Computed values

DFT-r2SCAN predicts that FeIr5Al6 (Cmmm) has a bulk modulus K of 244 GPa.

r2SCAN with HSE06 band edges predicts that the point defect Sn_Nb in rhombohedral lithium metaniobate (No. 161) (remark: further charges may be stable) has a ZPL position for electron capture by a center of charge 0 of 3.81 eV, an E_rel (e⁻ capture at q = 0) of 1.29 eV, a mean phonon energy ħω for electron capture at q = 0 of 55 meV, a lower-bound estimate of the Huang–Rhys parameter S for electron trapping in charge state 0 of 23.6, a configuration-coordinate crossing-point barrier for electron capture by the 0 charge state of 1.23 eV and a PL peak position for radiative electron capture by the 0 charge state of 2.52 eV.